HSE run on CrCu2ZnN in P4/mmm, -4.5% biaxial strain in the (001) plane finished: calculated band-gap energy = 0.00 eV
LDA run on NaLi2SbBr6 in R-3 finished: calculated band-gap energy = 2.85 eV